La2PI2 (space group P-3m1)
functional: r²SCAN+rVV10
theoretical energy band gap of an isolated layer: 0.00 eV

C6H6N4Ni (space group Pbcn)
functional: DFT-HSE06
theoretical energy band gap of an isolated layer: 4.34 eV